We ran DFT-r2SCAN on CaFe2B2O6 [#140] and found that its net magnetic moment is 0.00 μB/formula unit.